Simulation summary

r²SCAN run on monoclinic Ca2RhVO6 (space group P21/c) finished: VB1–VB2 splitting = 0.00 eV
r²SCAN run on rorisite (CaClF) (space group P4/nmm) finished: VB1–VB2 splitting = 0.00 eV
r2SCAN+rVV10 run on tetragonal Tl2PdCl4 (space group P4/mmm) finished: VB1–VB2 splitting = 0.68 eV
r²SCAN run on Ca3LaP2N (space group Immm) finished: VB1–VB2 splitting = 0.38 eV
r²SCAN run on Si (space group Imma) finished: VB1–VB2 splitting = 0.00 eV
r²SCAN run on RhSbS (space group Pca21) finished: VB1–VB2 splitting = 0.00 eV
r2SCAN+rVV10 run on orthorhombic CsPbBr3 (space group Pnma) finished: VB1–VB2 splitting = 0.52 eV
r2SCAN+rVV10 run on PrNdH2I4 (space group P-6m2) finished: VB1–VB2 splitting = 0.23 eV